DFT results

Calculations on RbHSO3 (space group P-1) with DFT-HSE06 yield a calculated energy gap of 6.4 eV.

With DFT-PBEsol, we obtain for the calcium rhodium phosphide CaRhP (space group P63/mmc) (using the CaAuP cell parameters) a calculated energy gap of 0.0 eV.

Calculations on the rubidium cobalt beryllium hydride Rb2CoBeH6 (space group P-3m1) with DFT-HSE06 yield a calculated energy gap of 0.0 eV.

With WC, we obtain for bcc hafnium metal a calculated energy gap of 0.0 eV. In the lab, Hf (hcp, P63/mmc) shows a band gap of 0 eV (a metal, no gap).